Task: estimate the r²SCAN+U result for T′-phase Pr2CuO4 (remark: 4f moments left out).
Answer: total spin moment 0.00 μB/formula unit

Q: What does HSE06 give for monoclinic RbGeCl3 [P21/m]?
A: The magnetic moment is 0.00 μB per formula unit.

Task: estimate the r2SCAN result for hexagonal Ba3SrRu2O9 [P63/mmc].
Answer: total magnetic moment 0.00 μB/formula unit

Q: What does r²SCAN+rVV10 give for monoclinic Ag2HgSnS4 [P2/m]?
A: The magnetic moment is 0.00 μB/formula unit.

Task: estimate the LDA result for tetragonal Co2NiSn [P4/mmm] (remark: doubtful: it relaxed to a cell whose proportions differ from the given one's by over 8%; another spin order may be lower).
Answer: magnetic moment 1.93 μB/formula unit

Q: What does r2SCAN give for cubic Ta3WCo12 [Im-3m]?
A: The magnetic moment is 6.31 μB per formula unit.

Task: estimate the r2SCAN result for hexagonal Ba4Sr3 [P6/mmm].
Answer: net magnetic moment 0.8 μB per formula unit

Q: What does r²SCAN+rVV10 give for rhombohedral Mg2Al2C2S [R-3m]?
A: The magnetic moment is 0.00 μB per formula unit.

Q: What does r²SCANh give for tetragonal Mg4MnSe4Te [I-4] (remark: another spin order may be lower)?
A: The total magnetic moment per formula unit is 5.0 μB.

Q: What does r²SCANh give for tetragonal HfCd8Sn4Ge3P16 [I-4]?
A: The total magnetic moment per formula unit is 0.00 μB.

Q: What does LDA (VWN) give for Mn6InSnC2 [P4/mmm] (remark: another spin order may be lower)?
A: The net moment per formula unit is 7.17 μB.

Q: What does r2SCAN give for tetragonal YScCu2Al [P42/mnm]?
A: The M_tot per f.u. is 0.00 μB.

Q: What does r2SCAN give for rock-salt NdTe (remark: 4f moments left out)?
A: The magnetic moment is 0.00 μB/formula unit.

Task: estimate the r2SCAN result for tetragonal Mn4CoB2P [I4/mcm].
Answer: net moment 12.29 μB/formula unit

Task: estimate the SCAN result for Sc2Co2MnRuGe4 [C222] (remark: not the ground state).
Answer: M_tot per f.u. 3.96 μB

Task: estimate the r²SCAN+rVV10 result for trigonal TlCr(SeO4)2 [P-3].
Answer: magnetic moment 0.00 μB per formula unit

Task: estimate the r²SCAN+U result for monoclinic BaTi3(BO3)4 [C2].
Answer: total magnetic moment per formula unit 0.00 μB

Q: What does r²SCAN+rVV10 give for orthorhombic Mg3MoN4 [Pmn21]?
A: The magnetic moment is 0.00 μB/formula unit.

Q: What does r2SCAN give for Hf2Nb9Tc [P4/mmm]?
A: The magnetic moment per formula unit is 0.00 μB.

Task: estimate the r²SCAN+rVV10 result for cubic Nb3Ni [Fm-3m].
Answer: M_tot per f.u. 0.00 μB

Task: estimate the PBE result for cubic YMgCu4 [F-43m].
Answer: net moment per formula unit 0.00 μB

Q: What does r²SCAN+rVV10 give for rhombohedral Ca2LuBiO6 [R-3]?
A: The net magnetic moment is 0.00 μB/formula unit.

Task: estimate the PBEsol+SOC result for cubic Ce6Ga2ON [Fm-3m] (remark: another spin order may be lower).
Answer: magnetic moment 3.13 μB/formula unit

Task: estimate the r²SCAN+rVV10 result for ZrIr2CdBi2 [I-42d].
Answer: total magnetic moment 0.00 μB/formula unit